Calculations on IrI2Cl (space group C2/m, no. 12) with Boltzmann equation in r²SCAN+rVV10 yield an average κL at 300 K (BTE, r2SCAN) of 5.24 W/(m K), a lattice thermal conductivity along the least conductive direction at 300 K (BTE, r2SCAN) of 1.05 W/(m K) and a fractional contribution of intermode tunnelling to κph at T = 300 K from the phonon Boltzmann equation in r2SCAN of 1 %. Calculations on cubic YOF (space group F-43m, no. 216) (temperature: 300, grain: 20) with Boltzmann equation in r²SCAN yield an average κL at 300 K (BTE, r2SCAN) of 13.76 W/(m K), a lattice thermal conductivity along the least conductive direction at 300 K (BTE, r2SCAN) of 13.76 W/(m K), a max-to-min anisotropy ratio of the phonon thermal conductivity at 300 K from r²SCAN BTE calculations of 1.00, a ⟨Γ/ω⟩ (phonon BTE, r2SCAN, 300 K) of 2.4 %, a fractional contribution of intermode tunnelling to κph at T = 300 K from the phonon Boltzmann equation in r2SCAN of 3 % and a κL (r2SCAN, T = 300 K, grain size 20 nm) of 6.6 W/(m K). With Boltzmann equation in r²SCAN, we obtain for Na2Pt(BO3)2 (space group R-3, no. 148) an average κL at 300 K (BTE, r2SCAN) of 7.99 W/(m K) and a κL (r2SCAN, T = 300 K, grain size 20 nm) of 3.5 W/(m K). With Boltzmann equation in r²SCAN+rVV10, we obtain for NbS2Cl2 (space group Cc, no. 9) (temperature: 300) an average κL at 300 K (BTE, r2SCAN) of 5.69 W/(m K), a lattice thermal conductivity along the least conductive direction at 300 K (BTE, r2SCAN) of 0.82 W/(m K), a r2SCAN+rVV10 anisotropy ratio (max/min) of the lattice thermal conductivity at 300 K of 11.2, a mean relative phonon linewidth at 300 K (dispersion-corrected r2SCAN) of 1.1 % and a fractional contribution of intermode tunnelling to κph at T = 300 K from the phonon Boltzmann equation in r2SCAN of 3 %. Calculations on BaSr3Cu8O16 (space group Cmmm, no. 65) (temperature: 300) with Boltzmann equation in r²SCAN yield an average κL at 300 K (BTE, r2SCAN) of 10.77 W/(m K), a lattice thermal conductivity along the least conductive direction at 300 K (BTE, r2SCAN) of 2.60 W/(m K), a max-to-min anisotropy ratio of the phonon thermal conductivity at 300 K from r²SCAN BTE calculations of 10.08 and a ⟨Γ/ω⟩ (phonon BTE, r2SCAN, 300 K) of 1.8 %. Calculations on BaCaNb4O8 (space group P-1, no. 2) (temperature: 300) with Boltzmann equation in r²SCAN yield an average κL at 300 K (BTE, r2SCAN) of 13.77 W/(m K), a smallest principal value of the lattice thermal conductivity tensor at 300 K calculated with the r²SCAN functional of 3.54 W/(m K), a r2SCAN anisotropy ratio (max/min) of the lattice thermal conductivity κL at 300 K of 5.4, a mean relative phonon linewidth at 300 K (r2SCAN) of 0.6 % and a fractional contribution of intermode tunnelling to κph at T = 300 K from the phonon Boltzmann equation in r2SCAN of 2 %. Calculations on SrAl2As2 (space group R-3m, no. 166) (temperature: 300, grain: 50) with Boltzmann equation in r²SCAN yield an average κL at 300 K (BTE, r2SCAN) of 11.29 W/(m K), a lattice thermal conductivity along the least conductive direction at 300 K (BTE, r2SCAN) of 9.71 W/(m K), a max-to-min anisotropy ratio of the phonon thermal conductivity at 300 K from r²SCAN BTE calculations of 1.24, a ⟨Γ/ω⟩ (phonon BTE, r2SCAN, 300 K) of 0.8 %, a fractional contribution of intermode tunnelling to κph at T = 300 K from the phonon Boltzmann equation in r2SCAN of 1 % and a κL (r2SCAN, T = 300 K, grain size 50 nm) of 6.0 W/(m K).